Calculated properties

When Be4CdZn3Se8 (space group P3m1) is calculated with PBEsol, the low-frequency dielectric constant is 9.1.